DFT results

At the Boltzmann equation in r2SCAN+rVV10 level, Cu9Sc5Se12 (space group #157) (temperature: 300) shows a mean width of the phonons, as a share of their frequency, at 300 K by the Boltzmann equation in r2SCAN of 8.98 %. According to Boltzmann equation in r2SCAN, Bi2Pt3S2 (space group #199) has a mean width of the phonons, as a share of their frequency, at 300 K by the Boltzmann equation in r2SCAN of 8.40 %. According to Boltzmann equation in r2SCAN, Mg3BiSb (space group P3m1) has a mean width of the phonons, as a share of their frequency, at 300 K by the Boltzmann equation in r2SCAN of 9.61 %. At the Boltzmann equation in r2SCAN level, scheelite-type rubidium pertechnetate (space group #88) shows a mean width of the phonons, as a share of their frequency, at 300 K by the Boltzmann equation in r2SCAN of 13.96 %. According to Boltzmann equation in r2SCAN, N2ThZn (space group #62) has a mean width of the phonons, as a share of their frequency, at 300 K by the Boltzmann equation in r2SCAN of 9.00 %. According to Boltzmann equation in r2SCAN, MnGe3O8 (space group Immm) (temperature: 300) has a mean width of the phonons, as a share of their frequency, at 300 K by the Boltzmann equation in r2SCAN of 0.80 % and a share of the lattice thermal conductivity that is tunnelling between modes at 300 K by the Boltzmann equation in r2SCAN of 1.00 %.